First-principles data

r2SCAN+rVV10 predicts that Li2Cu2PaTe4 in C2/m, monoclinic has a CBM effective mass of 5.60 m_0.

r²SCAN gives a (010)-oriented CrPd surface in Cmcm, orthorhombic a surface energy σ of 1.57 J m⁻².

HSE predicts that In12Ga4P4As11Te in P3m1, trigonal has a theoretical largest gap near EF of 0.436 eV and a theoretical occupied-unoccupied gap of 0.000 eV.

r2SCAN+rVV10 predicts that orthorhombic Mo2C (101) on orthorhombic Y3Ge5 (010) has an ideal work of separation (W_sep) of 3.19 J m⁻², a minimum distance across the interface d_min of 2.47 angstrom and a work function difference (Mo2C minus Y3Ge5) of 0.0332 eV.

GGA-PBEsol predicts that Co2C in Pnnm has a ΔHf of 0.02 eV/atom. Measurements on it find a formation enthalpy of 4 kcal/mol (orthorhombic, 298 K).

r2SCAN+rVV10 gives MgAl2Cl8 in C2/c, monoclinic an incompressibility of 12 GPa.

r2SCAN+rVV10 shifted to the HSE06 gap gives layered monoclinic GeSe2 a long-wavelength index of refraction of 2.50, a high-frequency dielectric constant of 6.25, an index of refraction at 589 nm of 2.72, a long-wavelength birefringence of 0.129, a birefringence at a wavelength of 589 nm of 0.183 and an E_onset (direct absorption, α = 1/μm) of 2.68 eV. In the lab, GeSe2 (phase not stated) shows a refractive index of 3.32 (at 589 nm, greatest principal value).

a search for other structures (r2SCAN+U, from learned potentials' guesses) predicts that Ti2B3O8 in C2, monoclinic has a relative energy of the lowest competing CSP structure (this crystal = 0) of 30 meV/atom.